{"compound": "LaNi₂Al₅", "space_group": "Immm", "method": "r2SCAN meta-GGA", "ħω_p [eV]": 4.9, "root-mean-square Fermi velocity [×10⁶ m/s]": 0.71, "total density of states at EF (spin up + spin down) [per eV per atom]": 0.31, "λe-ph": 0.25, "λtr": 0.24, "λtr-weighted median phonon energy [meV]": 22}
{"compound": "Ca₂SnGe₂", "space_group": "P4/mbm", "method": "r2SCAN meta-GGA", "ωp (E ∥ a) [eV]": 4.5, "ħω_p,c [eV]": 3.2}
{"compound": "CaCu2Si2", "space_group": "I4/mmm", "method": "r2SCAN meta-GGA", "ħω_p [eV]": 6.0, "root-mean-square Fermi velocity [×10⁶ m/s]": 0.87, "electron–phonon coupling-weighted log-average phonon energy ħω_log [meV]": 22, "λ-weighted rms phonon frequency √⟨ω²⟩ [meV]": 29, "λ⟨ω²⟩ [meV²]": 230, "phonon energy ħω where cumulative λ(ω) reaches λ/2 [meV]": 23}
{"compound": "Mg6In2N", "space_group": "Fm-3m", "method": "r2SCAN meta-GGA", "ħω_p [eV]": 5.4, "root-mean-square Fermi velocity [×10⁶ m/s]": 0.75, "total density of states at EF (spin up + spin down) [per eV per atom]": 0.38, "λe-ph": 0.41, "λtr": 0.39, "λtr-weighted median phonon energy [meV]": 18}